Formula, Space group, Functional, Remark, Total magnetization [μB per formula unit]
Cs2BiGaBr6, Fm-3m, rev-vdW-DF2, -, 0.00
LiMn3NaP3Rb, "P4mm, No. 99", r2SCAN+rVV10, -, 0.00
GdMgIn, P-62m, r²SCAN, the magnetic order is undecided, 0.00
chalcopyrite zinc germanium arsenide, -, r²SCAN, -, 0.00
B2MnNa2O6, "R-3, No. 148", r²SCAN, another spin order may be lower, 2.99
CNY4, "C2/m, No. 12", r²SCAN, the magnetic order is undecided, 0.00
MnPt5Zn6, "Cmmm, No. 65", r²SCAN, -, 0.00
CoFe2Mn, "Pmmm, No. 47", r²SCAN, another spin order may be lower, 10.49
Co4Ge6Mn2Y, "Cmmm, No. 65", r²SCAN, -, 0.00
Ba2InPaS6, P21/c, r²SCAN, -, 0.00
Cs6PdRbTe2, "P1, No. 1", GGA-PBE, -, 0.00
Au4InMn3, "I4/mmm, No. 139", GGA-PBEsol, not the ground state, 12.10
Mg2NiP2, "Pnma, No. 62", r2SCAN+rVV10, -, 0.00
kappa-BHf9W4, -, r²SCAN, -, 0.00
CoO6Pd2Zr, "C2/c, No. 15", r2SCAN+U, -, 0.00
Cu2O6W, "Pbcn, No. 60", r²SCAN, -, 0.00